First-principles data

According to r2SCAN+rVV10, Rb2Ag2NpS4 (C2/m) has an E above hull of 0.0 meV atom⁻¹, a cohesive energy of 4.05 eV per atom, a crystallographic density Dx of 5.54 g/cm³ and a DFT+SOC formation energy of -1.242 eV per atom. According to r2SCAN+rVV10, C14H20N2S2 (P21/c) has an E above hull of 125 meV atom⁻¹, a cohesive energy of 4.57 eV per atom and a crystallographic density Dx of 1.36 g/cm³. At the r2SCAN+rVV10 level, RbYPuBr6 (P-31c) shows an E above hull of 38 meV atom⁻¹, a cohesive energy of 3.96 eV per atom, a crystallographic density Dx of 4.33 g/cm³ and a DFT+SOC formation energy of -1.947 eV per atom. According to r²SCAN, LiSrCeS3 (Pnma) has an E above hull of 0.0 meV atom⁻¹, a cohesive energy of 4.92 eV per atom and a crystallographic density Dx of 4.07 g/cm³. At the r²SCAN level, Ag3Zr2F14 (P-1) shows an E above hull of 25 meV atom⁻¹, a cohesive energy of 4.43 eV per atom and a crystallographic density Dx of 4.53 g/cm³. According to r²SCAN, Mg4ZnO5 (C2/m) has an E above hull of 18 meV atom⁻¹, a cohesive energy of 4.94 eV per atom and a crystallographic density Dx of 4.30 g/cm³. According to r2SCAN+rVV10, SnH6C2OSF2 (P-1) has an E above hull of 150 meV atom⁻¹, a cohesive energy of 3.92 eV per atom, a crystallographic density Dx of 2.64 g/cm³ and a DFT+SOC formation energy of -0.795 eV per atom. According to r2SCAN+U+rVV10, K3Mn2Br2Cl5 (I4/mmm) has an E above hull of 8 meV atom⁻¹ and a crystallographic density Dx of 2.87 g/cm³.